MgSr2Ba6 [C2/m], Ba–Sr exchange defect, charge: 0; r²SCAN; formation energy of a pair of neighbouring anti-site defects: -0.02 eV
Co4YB [P6/mmm], B–Co exchange defect, charge: 0; r²SCAN; formation energy of a pair of neighbouring anti-site defects: 1.65 eV
Fe6ScGe4 [R-3m], Fe–Ge exchange defect, charge: 0; r²SCAN; formation energy of a pair of neighbouring anti-site defects: 2.04 eV
Mg2Cu3SbO6 [R-3c], Cu–Mg exchange defect, charge: 0; r²SCAN (remark: ends as another defect, in which an exchanged atom lies far from the site that it was given); formation energy of a pair of neighbouring anti-site defects: 2.72 eV